According to HSE06 hybrid DFT, C17H19N (P-1, no. 2) has a calculated band gap of 4.73 eV.
At the r2SCAN meta-GGA level, Ga2In5Sb3As4 (R3m, no. 160) (-3.6% strain applied along the [0001] axis) shows a calculated band gap of 0.00 eV.
At the HISS level, Tl2BiP2S7 (C2/c) (on the r2SCAN+rVV10 structure) shows a calculated band gap of 3.07 eV.
At the HSE06 hybrid DFT level, KVPO4·H2O (Pmn21) shows a calculated band gap of 3.70 eV.
At the r2SCAN meta-GGA level, MnSr3N3 (P6_3/m, no. 176) (treated as non-magnetic) shows a calculated band gap of 0.00 eV.
According to DD-r2SCANH with spin-orbit coupling, KLuZnTe3 (Cmcm) has a calculated band gap of 2.24 eV.
According to HSE06 hybrid DFT, In2C3O9 (R-3c, no. 167) has a calculated band gap of 5.51 eV.
At the DD-r2SCANH level, Cu3YLa2O6 (C2/m, no. 12) shows a calculated band gap of 4.43 eV.
According to DFT-LDA, Te2PtS6 (C2/m, no. 12) has a calculated band gap of 0.43 eV.
According to MS-PBEl, WHf6Si (Pm-3, no. 200) has a calculated band gap of 0.00 eV.
According to r2SCAN+rVV10, Zr4HfS10 (C2/m, no. 12) has a calculated band gap of 1.19 eV.
According to HSE06 hybrid DFT, MoAg3I2Br6 (C2/m, no. 12) has a calculated band gap of 0.00 eV.